Crystal	Symmetry	Functional	Remark	Top optical phonon [cm-1]
cubic Ba4Pt	Pm-3m, No. 221	DFT (r2SCAN)	without LO-TO splitting	91
NaLaSnO4	P4/nmm	DFT (r2SCAN)	without LO-TO splitting	744